- PdO2 (Fd-3m): r²SCAN total spin moment 0.00 μB/formula unit
- perovskite NaMnF3: OFR2 (remark: in its own antiferromagnetic order) total spin moment 0.00 μB/formula unit